Task: estimate the r²SCAN+U result for Fe2CrTi2O8 (Pc, no. 7) (remark: the magnetic order is undecided).
Answer: total spin moment 3.00 μB/formula unit

Q: What does GAM give for ScFeO3 (Pnma, no. 62) (remark: other calculations of this phase find no net moment)?
A: The total spin moment is 4.94 μB/formula unit.

Task: estimate the DFT (r2SCAN) result for Zn3FeCr8S16 (R3m).
Answer: total spin moment 14.0 μB/formula unit

Task: estimate the LDA (VWN) result for hexagonal FeGe (remark: other calculations of this phase find no net moment).
Answer: total spin moment 1.21 μB/formula unit